Calculated properties

At the DFT-r2SCAN level, Sc₂O (I4₁/amd) shows a mean ε2 of the transitions between bands from 800 to 2500 nm of 21.7, a mean absorption of a small sphere in water from 700 to 1350 nm of 8.6 μm² per μm³ and a mean absorption of a small sphere in water from 400 to 700 nm of 23.4 μm² per μm³.